Computed values

antifluorite Li2Te [Fm-3m], +2.4% uniaxial strain along [111]
functional: DFT (LDA)
hole mass (harmonic mean over directions): 0.456 m_e

zinc-blende AlP [F-43m]
functional: PET-OMAD-S (machine-learned potential)
shear modulus (Hill average): 42.80 GPa
Young's modulus (Hill average): 109.5 GPa
elastic constant C11: 121.1 GPa
elastic constant C12: 63.56 GPa
elastic constant C44: 55.87 GPa
Poisson's ratio (Hill average): 0.279